DFT results

TiGeO4 (Cmmm)
functional: derived from HSE06, and from the study of self-trapping (r²SCAN, with the carrier's self-interaction removed), with any spin-orbit correction
computed bandgap with any SOC correction, minus the depth of the electron polaron level: 2.35 eV